DFT results

At the DFT-r2SCAN level, ZnGe (No. 8) shows a heat of formation of 0.2 eV/atom.
According to Boltzmann equation in r2SCAN, scheelite zirconium orthogermanate has a relative coherence contribution to the lattice thermal conductivity at 300 K (BTE, r2SCAN) of 2.93 %, a lattice thermal conductivity anisotropy ratio κ_max/κ_min at 300 K (BTE, r2SCAN) of 1.59, a smallest eigenvalue of the κ_L tensor at 300 K (r2SCAN-BTE) of 9.52 W/m-K, an average frequency-normalised phonon linewidth at 300 K (Boltzmann transport, r2SCAN) of 1.10 % and a r2SCAN direction-averaged lattice thermal conductivity κ_L at 300 K of 13.27 W/m-K.